compound & space group & method & calculated band gap, with any spin-orbit shift, less the depth of the self-trapped hole's level [eV] \\
\hline
Mg9S8Cl14 & P-1 & derived from HSE06, and from the study of self-trapping (r²SCAN, with the carrier's self-interaction removed), with any spin-orbit correction & 1.36 \\